compound  symmetry  theory  remark  ΔE_f [eV atom⁻¹]
tetragonal YPt₆Al  P4/mmm  r²SCAN  -  -0.9
orthorhombic Hg₃SeTe₂  Imm2  vdW-DF2  doubtful: it includes the strain energy of another functional's geometry  0.1